Simulation summary

We ran r²SCAN on PdYBC (P4/nmm, tetragonal) and found that its nearest-neighbour B–C distance is 1.47 Å, its nearest-neighbour Pd–B distance is 2.25 Å and its nearest-neighbour Y–C distance is 2.40 Å.
We ran r²SCAN+rVV10 on C7H5BrN2 (P21/c) and found that its nearest-neighbour H–N distance is 1.03 Å, its nearest-neighbour C–H distance is 1.08 Å, its nearest-neighbour C–N distance is 1.33 Å, its shortest C–C distance is 1.37 Å and its nearest-neighbour C–Br distance is 1.90 Å.